DFT results

| Formula | Functional | Intrinsic carrier density at 300 K [cm⁻³] | Intrinsic carrier density at 600 K [cm⁻³] | Intrinsic carrier density at 900 K [cm⁻³] |
|---|---|---|---|---|
| γ-GeSe | HSE06 + SOC | 4.7e+17 | 8.3e+18 | 2.7e+19 |